Calculated properties

- LaYAl2O6 (Imm2): r2SCAN meta-GGA unit cell volume (Z = 2) 210.7 Å³, volume per atom 10.54 Å³
- InGaAlBSb4 (Pm): r2SCAN meta-GGA cell volume V (8 atoms) 221.4 Å³, volume per atom 27.67 Å³